First-principles data

C14H18Br2N2O2 (space group P2_1/c) by r²SCAN+rVV10 shifted to the HSE06 gap => static index of refraction (electronic only) 1.75, optical permittivity ε_opt 3.05, refractive index at 589 nm 1.80, Δn(λ → ∞) 0.160, birefringence value (Δn) at λ = 589 nm 0.196, reciprocal dispersive power 18
C13H16O3Si (space group Cc) by r²SCAN+rVV10 shifted to the HSE06 gap => static index of refraction (electronic only) 1.73, optical permittivity ε_opt 3.00, refractive index at 589 nm 1.79, Δn(λ → ∞) 0.231, birefringence value (Δn) at λ = 589 nm 0.288, reciprocal dispersive power 16
NaAuS3 (space group C2/c) by r²SCAN shifted to the HSE06 gap => static index of refraction (electronic only) 2.32, optical permittivity ε_opt 5.40, refractive index at 589 nm 2.50, Δn(λ → ∞) 0.546, birefringence value (Δn) at λ = 589 nm 0.684, direct absorption onset at α = 1 μm⁻¹ 2.77 eV
NaBaMoF6 (space group P312) by r²SCAN+U shifted to the HSE06 gap => static index of refraction (electronic only) 1.49, optical permittivity ε_opt 2.22, refractive index at 589 nm 1.50, Δn(λ → ∞) 0.002, birefringence value (Δn) at λ = 589 nm 0.001, reciprocal dispersive power 64
Cr2VS4 (space group Cm) by r²SCAN shifted to the HSE06 gap => static index of refraction (electronic only) 3.73, optical permittivity ε_opt 13.9, refractive index at 589 nm 2.85, Δn(λ → ∞) 0.278, birefringence value (Δn) at λ = 589 nm 0.456, direct absorption onset at α = 1 μm⁻¹ 1.21 eV
Mg3AlSb3 (space group Pnma) by r²SCAN shifted to the HSE06 gap => static index of refraction (electronic only) 4.02, optical permittivity ε_opt 16.1, refractive index at 589 nm 4.97, Δn(λ → ∞) 0.242, birefringence value (Δn) at λ = 589 nm 0.461, direct absorption onset at α = 1 μm⁻¹ 1.23 eV
C14H10O5 (space group P-1) by r²SCAN+rVV10 shifted to the HSE06 gap => static index of refraction (electronic only) 1.82, optical permittivity ε_opt 3.32, refractive index at 589 nm 1.88, Δn(λ → ∞) 0.396, birefringence value (Δn) at λ = 589 nm 0.464, reciprocal dispersive power 17
ZnBeSe2 (space group Cm) by r²SCAN shifted to the HSE06 gap => static index of refraction (electronic only) 2.40, optical permittivity ε_opt 5.77, refractive index at 589 nm 2.51, Δn(λ → ∞) 0.039, birefringence value (Δn) at λ = 589 nm 0.045, reciprocal dispersive power 19
KBiBeF6 (space group P2_1/m) by r²SCAN shifted to the HSE06 gap => static index of refraction (electronic only) 1.58, optical permittivity ε_opt 2.48, refractive index at 589 nm 1.59, Δn(λ → ∞) 0.016, birefringence value (Δn) at λ = 589 nm 0.016, reciprocal dispersive power 53
C34H22N2S6 (space group P-1) by r²SCAN+rVV10 shifted to the HSE06 gap => static index of refraction (electronic only) 2.37, optical permittivity ε_opt 5.61, Δn(λ → ∞) 1.066, birefringence value (Δn) at λ = 589 nm 1.705, direct absorption onset at α = 1 μm⁻¹ 1.09 eV
OsPS (space group P2_1/c) by r²SCAN shifted to the HSE06 gap => static index of refraction (electronic only) 3.68, optical permittivity ε_opt 13.6, refractive index at 589 nm 4.58, Δn(λ → ∞) 0.097, birefringence value (Δn) at λ = 589 nm 0.949, direct absorption onset at α = 1 μm⁻¹ 2.05 eV
magnesiochromite (MgCr2O4) by r²SCAN+U shifted to the HSE06 gap => static index of refraction (electronic only) 1.98, optical permittivity ε_opt 3.92, refractive index at 589 nm 2.02, reciprocal dispersive power 36, direct absorption onset at α = 1 μm⁻¹ 5.10 eV, computed absorption threshold measured from the band-gap energy 0.36 eV; vs expt.: refractive index = 2 (picrochromite, cubic, at 589 nm)
C12H14BrCuN2 (space group P-1) by r²SCAN+rVV10 shifted to the HSE06 gap => static index of refraction (electronic only) 1.81, optical permittivity ε_opt 3.28, refractive index at 589 nm 1.87, Δn(λ → ∞) 0.328, birefringence value (Δn) at λ = 589 nm 0.368, reciprocal dispersive power 16
K4CdZnGe2 (space group C2/m) by r²SCAN shifted to the HSE06 gap => static index of refraction (electronic only) 3.10, optical permittivity ε_opt 9.64, refractive index at 589 nm 4.59, Δn(λ → ∞) 0.654, birefringence value (Δn) at λ = 589 nm 1.326, direct absorption onset at α = 1 μm⁻¹ 0.94 eV
GaSnBrCl2 (space group P2_1/m) by r²SCAN+rVV10 shifted to the HSE06 gap => static index of refraction (electronic only) 2.09, optical permittivity ε_opt 4.36, refractive index at 589 nm 2.19, Δn(λ → ∞) 0.075, birefringence value (Δn) at λ = 589 nm 0.096, reciprocal dispersive power 14
Rb2PdBr3Cl (space group Amm2) by r²SCAN+rVV10 shifted to the HSE06 gap => static index of refraction (electronic only) 1.78, optical permittivity ε_opt 3.16, refractive index at 589 nm 1.83, Δn(λ → ∞) 0.247, birefringence value (Δn) at λ = 589 nm 0.305, direct absorption onset at α = 1 μm⁻¹ 3.60 eV
VPO4 (space group Cc) by r²SCAN+U shifted to the HSE06 gap => static index of refraction (electronic only) 1.90, optical permittivity ε_opt 3.62, refractive index at 589 nm 1.94, Δn(λ → ∞) 0.168, birefringence value (Δn) at λ = 589 nm 0.183, reciprocal dispersive power 32
NaAgHgBr4 (space group Imma) by r²SCAN+rVV10 shifted to the HSE06 gap => static index of refraction (electronic only) 2.06, optical permittivity ε_opt 4.26, refractive index at 589 nm 2.24, Δn(λ → ∞) 0.087, birefringence value (Δn) at λ = 589 nm 0.148, direct absorption onset at α = 1 μm⁻¹ 2.38 eV
Li2Fe2Cl7 (space group C2/m) by r²SCAN+U+rVV10 shifted to the HSE06 gap => static index of refraction (electronic only) 2.10, optical permittivity ε_opt 4.39, refractive index at 589 nm 1.45, Δn(λ → ∞) 1.102, birefringence value (Δn) at λ = 589 nm 1.244, direct absorption onset at α = 1 μm⁻¹ 1.08 eV
Cs2Cr2O7 (space group C2/c) by r²SCAN shifted to the HSE06 gap => static index of refraction (electronic only) 1.85, optical permittivity ε_opt 3.44, refractive index at 589 nm 1.91, Δn(λ → ∞) 0.077, birefringence value (Δn) at λ = 589 nm 0.086, reciprocal dispersive power 20; vs expt.: refractive index = 1.95 (at 589 nm, monoclinic crystal)
Na2LiRhH4 (space group Cmcm) by r²SCAN shifted to the HSE06 gap => static index of refraction (electronic only) 2.47, optical permittivity ε_opt 6.08, Δn(λ → ∞) 1.229, birefringence value (Δn) at λ = 589 nm 0.470, direct absorption onset at α = 1 μm⁻¹ 1.51 eV, computed absorption threshold measured from the band-gap energy 0.06 eV
K3Au3Sb2 (space group R-3m) by r²SCAN shifted to the HSE06 gap + SOC => static index of refraction (electronic only) 3.23, optical permittivity ε_opt 10.4, refractive index at 589 nm 4.53, Δn(λ → ∞) 0.126, birefringence value (Δn) at λ = 589 nm 0.711, direct absorption onset at α = 1 μm⁻¹ 1.15 eV
CoFeS2 (space group Aem2) by r²SCAN+rVV10 shifted to the HSE06 gap => static index of refraction (electronic only) 3.26, optical permittivity ε_opt 10.6, refractive index at 589 nm 3.95, Δn(λ → ∞) 1.234, birefringence value (Δn) at λ = 589 nm 1.914, direct absorption onset at α = 1 μm⁻¹ 1.90 eV
Sb2O2Se (space group I4/mmm) by r²SCAN shifted to the HSE06 gap => static index of refraction (electronic only) 3.66, optical permittivity ε_opt 13.4, refractive index at 589 nm 4.34, Δn(λ → ∞) 0.603, birefringence value (Δn) at λ = 589 nm 0.854, direct absorption onset at α = 1 μm⁻¹ 1.55 eV